Computed values

At the PBEsol level, Cu2ZnGeSe4 (Aem2) shows a total-energy difference E − E(ordered I-42m) of 0.294 meV atom⁻¹.